DFT results

compound  symmetry  method  result
Ba1 Se4 Si1 Sr1  P21/m  r2SCAN+rVV10  absolute value of the nuclear quadrupole coupling constant of strontium 25.0 MHz; position of the highest-frequency peak in the strontium NQR spectrum 3.92 MHz; zz component of the Si electric-field-gradient tensor in its principal axis system 0.55 ×10²¹ V/m²; EFG asymmetry parameter η at the Si site 0.25
Ag1 Ge2 La1 Mn1  I-4m2  DFT-r2SCAN  unscreened free-electron (Drude) plasma energy 3.40 eV; lowest principal unscreened plasma frequency 3.34 eV; lowest plasmon energy ħω_pl 13.94 eV; threshold photon energy ħω_ib for interband absorption 0.31 eV; solar absorptance of an opaque sample 50 %; VLT (10 nm film) 25 %